Simulation summary

When hydrogen diffusing interstitially in wurtzite AlN in P6₃mc, no. 186 (q = -1) is calculated with r²SCAN, the barrier to migration in the [0 0 1] direction is 1.89 eV and the upper-bound estimate of the three-dimensional migration energy barrier is 2.17 eV.
We ran RPA+ on r²SCAN's orbitals on He migration by the interstitial mechanism in ZnTe (zinc-blende, charge 0) (remark: this method missed its lab check) and found that its 3D migration barrier is 0.59 eV.